When ordered Mg₀.₅Cd₀.₂₅Zn₀.₂₅Te (I-42m) is calculated with PBEsol+D3(BJ)+U, the volume of the conventional unit cell (16 atoms) is 494.0 Å³. When V4CN (P21/c) is calculated with r²SCAN, the unit cell volume is 126.2 Å³ and the number of formula units Z is 2. We ran r2SCAN+rVV10 on CsCuHg₅As₄Te₄Se₈ (I-4) and found that its volume of the unit cell (46 atoms) is 1381 Å³. We ran EAM (force field) on Ta₃Mo (Immm) and found that its unit cell volume (Z = 2) is 138.9 Å³. When Ca₃CoO₆ (C2/m) is calculated with r2SCAN+rVV10, the volume of the conventional unit cell is 239.7 Å³, the number of formula units Z is 2 and the volume per atom is 11.98 Å³. When CdHg2Te3 (Imm2) is calculated with GGA-PBEsol, the cell volume V is 413.8 Å³, the number of formula units Z is 2 and the volume per atom is 34.48 Å³. We ran GGA-PBEsol on Pd3RhNi (Cm) and found that its unit-cell volume is 136.3 Å³ and its number of atoms in the cell is 10. When MgSn4Te5 (I4/m) is calculated with SOGGA, the cell volume (Z = 2) is 592.7 Å³. When LiInO2 (R-3m) is calculated with r²SCAN, the conventional cell volume (hexagonal axes, Z = 3) is 130.7 Å³ and the volume per atom is 10.89 Å³. When HgZnAsI (P3m1) is calculated with PBE+D3(BJ), the unit cell volume is 117.1 Å³ and the number of atoms in the cell is 4. When tungsten(VI) sulfide (P6/mmm) is calculated with GGA-PBEsol, the unit-cell volume (Z = 3) is 327.2 Å³. We ran r2SCAN0 on orthorhombic terbium manganite and found that its volume of the conventional unit cell is 224.8 Å³, its number of formula units Z is 4 and its volume per atom is 11.24 Å³. When Gd₃O₂F₄ (I4/mmm) is calculated with GGA-PBEsol, the unit-cell volume (Z = 2) is 235.3 Å³ and the volume per atom is 13.07 Å³. When HfNb₂Al (P4/mmm) is calculated with r2SCAN+SOC, the unit cell volume (4 atoms) is 73.50 Å³ and the volume per atom is 18.38 Å³. When LaFeSi2 (Cmcm) is calculated with r²SCAN, the unit cell volume is 297.6 Å³ and the number of formula units Z is 4. When elemental tin (Fm-3m) is calculated with GGA-PBE, the volume of the unit cell (4 atoms) is 112.3 Å³ and the volume per atom is 28.07 Å³. We ran r²SCAN on Li3TlHg2Te4 (P-3m1) and found that its cell volume V (Z = 1) is 286.5 Å³ and its volume per atom is 28.65 Å³. We ran r²SCAN on K₂ScSbTe₄ (P2/m) and found that its unit cell volume is 274.6 Å³, its number of formula units Z is 1 and its volume per atom is 34.33 Å³. We ran r²SCAN on Ni₇PtSi₄ (I-42m) and found that its volume of the conventional unit cell (Z = 2) is 302.4 Å³. We ran PET-OMAD-S (machine-learned potential) on YAl₂Sc₄N₇ (C2/m) and found that its unit cell volume (28 atoms) is 304.7 Å³. We ran DFT-LDA on TaMoS₄ (P-6m2) and found that its unit cell volume is 105.4 Å³ and its number of atoms in the cell is 6. When W2S3Se (P3m1) is calculated with rev-vdW-DF2, the cell volume is 111.9 Å³ and the number of atoms in the cell is 6. We ran PET-OMAD-S (machine-learned potential) on MgZn₂O₃ (Imm2) and found that its volume of the conventional unit cell is 142.1 Å³ and its number of atoms in the cell is 12. When SrPdO3 (P6322) is calculated with r²SCAN, the unit cell volume is 152.0 Å³ and the number of formula units Z is 2.